First-principles data

We ran HSEsol on trigonal Ti<sub>5</sub>VC<sub>3</sub> [P31m] and found that its unit cell volume (9 atoms) is 110.9 Å³ and its volume per atom is 12.33 Å³.
We ran mBEEF on Mg2AuAg [P4/mmm] and found that its cell volume (Z = 1) is 69.34 Å³.
When AlAsO4 [P3121] is calculated with SevenNet-l3i5+D3(BJ) (machine-learned potential), the unit-cell volume is 246.5 Å³ and the number of formula units Z is 3.
We ran r2SCAN on monoclinic KB<sub>3</sub>SeO<sub>7</sub> [P2<sub>1</sub>/c] and found that its volume of the conventional unit cell (Z = 4) is 705.6 Å³.
When Ba2RuCrO6 [#139] is calculated with PBE+U, the unit-cell volume is 261.0 Å³ and the number of formula units Z is 2.
When cubic AgPtAs [F-43m] is calculated with SCAN, the unit cell volume (12 atoms) is 224.0 Å³ and the volume per atom is 18.67 Å³.
When tetragonal AuZr<sub>2</sub> [I4/mmm] is calculated with LDA, the unit cell volume is 120.4 Å³, the number of formula units Z is 2 and the volume per atom is 20.06 Å³.
When GaSb-I is calculated with r²SCAN+rVV10, the conventional cell volume is 227.4 Å³, the number of formula units Z is 4 and the volume per atom is 28.43 Å³.
When Rb2CrCl6 [I4/mmm] is calculated with r²SCAN+rVV10, the cell volume V is 464.6 Å³, the number of atoms in the cell is 18 and the volume per atom is 25.81 Å³.
When orthorhombic BaPdGe<sub>2</sub> [Cmcm] is calculated with r²SCAN+rVV10, the conventional cell volume (16 atoms) is 370.9 Å³ and the volume per atom is 23.18 Å³.
When monoclinic FeMnS<sub>3</sub> [P2<sub>1</sub>/m] is calculated with PBEsol, the cell volume is 141.7 Å³, the number of atoms in the cell is 10 and the volume per atom is 14.17 Å³.
We ran PBEsol on hexagonal TiN [P6<sub>3</sub>/mmc] and found that its conventional cell volume is 37.20 Å³ and its number of atoms in the cell is 4.
When LiLa3 [Pm-3m] is calculated with PBEsol, the volume of the unit cell is 124.7 Å³ and the number of formula units Z is 1.
We ran BEEF-vdW on Rb2CdF2I2 [I4/mmm] and found that its cell volume V is 445.0 Å³, its number of formula units Z is 2 and its volume per atom is 31.79 Å³.
We ran r2SCAN on tetragonal SnO<sub>2</sub> [I-42d] and found that its volume of the conventional unit cell is 268.3 Å³, its number of formula units Z is 4 and its volume per atom is 22.36 Å³.
When FePt3Ni2 [P-1] is calculated with MACE-MPA-0 (machine-learned potential), the unit cell volume (Z = 2) is 165.5 Å³.
We ran r2SCAN on monoclinic BaCu<sub>3</sub>Ge<sub>2</sub> [C2/m] and found that its cell volume V (24 atoms) is 457.0 Å³.
When rhombohedral Pb<sub>2</sub>HfTiO<sub>6</sub> [R3] is calculated with r2SCAN, the cell volume (hexagonal axes, 30 atoms) is 505.2 Å³.
When orthorhombic SrSb [Pmmn] is calculated with r2SCAN, the unit cell volume (8 atoms) is 301.6 Å³.
We ran PBE on rhombohedral CoNiSi<sub>4</sub> [R-3m] and found that its unit cell volume (hexagonal axes) is 233.8 Å³, its number of formula units Z is 3 and its volume per atom is 12.99 Å³.
When Pb8S3Se5 [Pmmm] is calculated with PBEsol, the volume of the unit cell (16 atoms) is 439.1 Å³.
When monoclinic C<sub>16</sub>H<sub>12</sub>N<sub>6</sub>O<sub>2</sub> [P2<sub>1</sub>/c] is calculated with r²SCAN+rVV10, the volume of the conventional unit cell is 677.5 Å³ and the number of formula units Z is 2.
We ran PBEsol on orthorhombic ordered Ti<sub>0.5</sub>Zr<sub>0.5</sub>O<sub>2</sub> [Cmmm] and found that its unit-cell volume is 138.4 Å³ and its number of atoms in the cell is 12.
We ran SevenNet-l3i5 (machine-learned potential) on rhombohedral Ta<sub>2</sub>Zn<sub>2</sub>C [R-3m] and found that its cell volume (hexagonal axes, Z = 3) is 223.2 Å³.
We ran SCAN+rVV10 on monoclinic ScIBr [P2<sub>1</sub>/m] and found that its cell volume V is 180.5 Å³ and its number of atoms in the cell is 6.
We ran PBEsol on AgFe2SbTe4 [Aem2] and found that its cell volume V is 927.4 Å³, its number of formula units Z is 4 and its volume per atom is 28.98 Å³.
When ScAlN2 [P4/mmm] is calculated with PBE, the unit-cell volume is 40.82 Å³, the number of atoms in the cell is 4 and the volume per atom is 10.20 Å³.
When rhombohedral Rh<sub>3</sub>Zn<sub>2</sub> [R-3m] is calculated with PBEsol, the unit cell volume (hexagonal axes, Z = 3) is 203.6 Å³.
When LaTiFe2Ge2 [P-3m1] is calculated with BEEF-vdW, the unit cell volume (Z = 1) is 104.9 Å³.
We ran PET-OMat-S (machine-learned potential) on rhombohedral TaMoN [R3m] and found that its volume of the conventional unit cell (hexagonal axes, Z = 3) is 115.2 Å³ and its volume per atom is 12.80 Å³.
We ran PET-OMat-S (machine-learned potential) on hexagonal La<sub>2</sub>Ni<sub>3</sub>Ge [P-6m2] and found that its unit cell volume is 121.1 Å³ and its number of atoms in the cell is 6.
We ran PBEsol on hcp Sr [P6<sub>3</sub>/mmc] and found that its conventional cell volume (2 atoms) is 104.7 Å³.